First-principles data

[DFT (PBE)] MgTe (P63mc): unit cell volume (8 atoms) = 275.6 Å³
[r²SCAN+rVV10] RaTe2 (I4/mcm): unit cell volume = 495.6 Å³, number of atoms in the cell = 12
[r2SCAN meta-GGA] ε-oxovanadium(V) phosphate (#9): unit cell volume (28 atoms) = 326.8 Å³, volume per atom = 11.67 Å³
[DFT (PBE)] cubic Hf6Co7Ga16 (#225): unit cell volume (Z = 4) = 1739 Å³, volume per atom = 14.99 Å³